Calculated properties

1. Fe14IrGe in Cmmm: DFT (r2SCAN) total magnetic moment per atom 2.39 μB/atom
2. Ag3Au4 in Immm: r2SCAN+rVV10 total magnetic moment per atom 0.00 μB/atom
3. La2GdAl3Te6 in P1: DFT (r2SCAN) total magnetic moment per atom 0.58 μB/atom
4. tetragonal Fe2TeS6 in #136, at 5 GPa: DFT (r2SCAN) total magnetic moment per atom 0.45 μB/atom
5. tetragonal rubidium uranium oxide (Rb2UO4) in #139: r2SCAN+U total magnetic moment per atom 0.00 μB/atom
6. monoclinic Mo4FeMg3Sr8O24 in #12: r2SCAN+U total magnetic moment per atom 0.00 μB/atom
7. orthorhombic lutetium tantalum oxide (Lu3TaO7) in #20: DFT (r2SCAN) total magnetic moment per atom 0.00 μB/atom
8. triclinic yttrium bismuth indium oxide (Y17Bi6InO36) in #1: HSEsol total magnetic moment per atom 0.00 μB/atom
9. trigonal potassium silver chromium fluoride (K3Ag2CrF9) in #164: r2SCAN+U total magnetic moment per atom 0.27 μB/atom
10. (11-20)-oriented hexagonal intermetallic Fe2Co surface in #187, 4.9 Å film: hybrid DFT (HSE06) total magnetic moment per atom 2.68 μB/atom
11. rhombohedral NiPbC2O6 in #166, at 7.5 GPa: M05-2X total magnetic moment per atom 0.20 μB/atom
12. cubic zirconium aluminum nitride (Zr3Al2N) in #213: DFT (r2SCAN) (remark: the magnetic order is undecided) total magnetic moment per atom 0.09 μB/atom
13. monoclinic MgV2O10P2 in #12: r2SCAN+U total magnetic moment per atom 0.00 μB/atom
14. tetragonal strontium silicide (Sr5Si3) in #140: DFT (r2SCAN) total magnetic moment per atom 0.00 μB/atom
15. Bi2PoTeSe in P2/m: r2SCAN+D4 total magnetic moment per atom 0.00 μB/atom
16. cubic intermetallic CoPt3Al4 in #229: DFT-PBEsol total magnetic moment per atom 0.13 μB/atom